Calculated properties

Li4BiH4 (I4/m) by rSCAN → volume of the conventional unit cell (18 atoms) 200.0 Å³
Chevrel-phase BaMo$_{6}$S$_{8}$ by r2SCAN → volume of the conventional unit cell (hexagonal axes) 904.9 Å³, number of formula units Z 3
Ca4Zn3Ga5 (Pm) by r2SCAN → volume of the conventional unit cell (Z = 1) 248.6 Å³
rhombohedral Ca$_{2}$Pd$_{6}$Si (R$\bar{3}$m) by PBEsol → volume of the conventional unit cell (hexagonal axes, Z = 3) 460.1 Å³
monoclinic BaAg$_{2}$GeS$_{2}$Te$_{2}$ (C2) by SCAN+rVV10 → volume of the conventional unit cell 438.7 Å³, number of formula units Z 2
LaScAl2 (Fm-3m) by LDA → volume of the conventional unit cell (16 atoms) 353.6 Å³
monoclinic TiNi$_{3}$GeSi$_{3}$ (Pm) by MACE-MPA-0 (machine-learned potential) → volume of the conventional unit cell (Z = 1) 106.8 Å³
hexagonal Ti$_{2}$Ga (P6$_{3}$/mmc) by PET-OMat-S (machine-learned potential) → volume of the conventional unit cell 97.20 Å³, number of formula units Z 2
Ti4Rh3Au5 (C2/m) by HSE06 → volume of the conventional unit cell (24 atoms) 377.7 Å³, volume per atom 15.74 Å³
orthorhombic ordered Ge$_{0.75}$Si$_{0.25}$ (Pmm2) by PET-MAD-S 1.6 (machine-learned potential) → volume of the conventional unit cell (8 atoms) 177.2 Å³
massicot (lead(II) oxide) by rVV10 → volume of the conventional unit cell 159.8 Å³, number of formula units Z 4
tetragonal Li$_{4}$FeO$_{5}$ (I4/m) by r2SCAN → volume of the conventional unit cell (20 atoms) 163.0 Å³, volume per atom 8.150 Å³
monoclinic RbPb$_{2}$NpBr$_{8}$ (P2/m) by r²SCAN+rVV10 → volume of the conventional unit cell (Z = 1) 450.8 Å³
rock-salt CdTe (Fm-3m) by r2SCAN → volume of the conventional unit cell 223.6 Å³, number of atoms in the cell 8, volume per atom 27.95 Å³
orthorhombic Ta$_{4}$B$_{3}$ (Pmmm) by r2SCAN → volume of the conventional unit cell (Z = 4) 341.3 Å³
tetragonal CdTiAl$_{2}$ (P4/mmm) by HSE06 → volume of the conventional unit cell 67.28 Å³, number of atoms in the cell 4
rhombohedral Mo$_{2}$Ti$_{2}$CN$_{3}$ (R3m) by PBEsol → volume of the conventional unit cell (hexagonal axes, Z = 3) 232.6 Å³, volume per atom 9.691 Å³
monoclinic ZrTiSiGe (P2$_{1}$/m) by PET-MAD-S 1.6 (machine-learned potential) → volume of the conventional unit cell 135.3 Å³, number of formula units Z 2
tetragonal Hf$_{3}$Ru$_{2}$Cu (P4/mmm) by r2SCAN → volume of the conventional unit cell 101.0 Å³, number of formula units Z 1, volume per atom 16.83 Å³
orthorhombic ScNbGa$_{2}$Sb$_{2}$ (Amm2) by PBEsol → volume of the conventional unit cell 232.5 Å³, number of formula units Z 2, volume per atom 19.38 Å³
brunogeierite (GeFe$_{2}$O$_{4}$) by MACE-MPA-0 (machine-learned potential) → volume of the conventional unit cell 630.6 Å³, number of formula units Z 8
cubic Ni$_{2}$AgSn (F$\bar{4}$3m) by RPBE → volume of the conventional unit cell 252.0 Å³, number of formula units Z 4
RbLuF4 (Cmcm) by r2SCAN → volume of the conventional unit cell (Z = 4) 480.7 Å³, volume per atom 20.03 Å³
cubic Pb$_{2}$HfSnO$_{6}$ (Fm$\bar{3}$m) by SCAN → volume of the conventional unit cell 543.1 Å³, number of atoms in the cell 40, volume per atom 13.58 Å³